compound  space group  theory  remark  result
Ti4Si  C2/m  r²SCAN  the magnetic order is undecided  total magnetic moment 0.12 μB/formula unit
SnTe5  P2/m  GGA-PBEsol  -  total magnetic moment per formula unit 0.00 μB
BiInS  C2/m  rev-vdW-DF2  -  magnetic moment per formula unit 0.00 μB
AuIn3O6  P-1  r²SCAN  -  total spin moment 0.00 μB per formula unit
SrGa2Se4  Cccm  r²SCAN  -  total magnetic moment per formula unit 0.00 μB
Nb2V4Si5  Ibam  r²SCAN  -  magnetic moment 0.00 μB per formula unit
Rb3GdBr6  C2  r2SCAN+rVV10  the magnetic order is undecided  total spin moment 7.0 μB per formula unit
CsLi(N3)2  P4/m  r²SCAN  -  magnetic moment 0.00 μB per formula unit
Pt2SeBr2  I-4m2  r²SCAN  -  total magnetic moment 0.00 μB per formula unit
SrEuGa8  C2/m  GGA-PBEsol  another spin order may be lower  net magnetic moment 6.87 μB per formula unit
Mn2Co4AlSn  C2/m  r²SCAN  another spin order may be lower  net magnetic moment 9.32 μB/formula unit
Mo4Rh8Co3Ni  Cm  GGA-PBEsol  another spin order may be lower  magnetic moment 2.11 μB/formula unit
TiPd2Al3  P4/mmm  r²SCAN  -  total spin moment 0.00 μB per formula unit
TlF  R-3  r2SCAN+rVV10  -  total spin moment per formula unit 0.00 μB
TaNSe  P3m1  r2SCAN+rVV10  -  magnetic moment 0.00 μB per formula unit
Sc2Mg  P6/mmm  r²SCAN  -  total spin moment per formula unit 0.00 μB
L10 FeCo  P4/mmm  HISS  -  net moment per formula unit 5.00 μB
MgCrSi2O6  C2/c  r2SCAN+U+rVV10  -  magnetic moment 0.00 μB per formula unit
Ba2CaWO6  I4/m  HSE06  -  net moment 0.00 μB per formula unit
Fe2CoPd3  P4/mmm  GGA-PBEsol  -  total spin moment 8.75 μB per formula unit
La2FeRu3  R-3m  r²SCAN  -  magnetic moment per formula unit 4.00 μB
Ga2SeS2  Imm2  r2SCANh  -  magnetic moment 0.00 μB per formula unit
FePd15Sn4  P4/mmm  r²SCAN  -  total magnetic moment 4.78 μB per formula unit
lithiophilite (LiMnPO4)  -  PBE+U  other calculations of this phase find no net moment  total spin moment 5.00 μB/formula unit
MoSn2O6  P42/mnm  GGA-PBEsol  other calculations of this phase find no net moment  magnetic moment 1.05 μB per formula unit
SrSmCoO4  I4mm  r2SCANh  4f moments left out  magnetic moment 0.00 μB/formula unit
FeIrPtGa  F-43m  HSE06  another spin order may be lower  total spin moment 3.84 μB per formula unit
In2Sn2O7  Pnma  r²SCAN  -  magnetic moment 0.00 μB/formula unit
Mn2STe  Cm  GGA-PBEsol  -  net magnetic moment per formula unit 0.00 μB
NaNbO3  I41  r²SCAN  -  total spin moment 0.00 μB/formula unit
Sn6Te5  C2/m  r2SCAN+rVV10  -  total spin moment 0.00 μB/formula unit
FeCo3  Pmm2  r²SCAN  another spin order may be lower  magnetic moment 7.99 μB/formula unit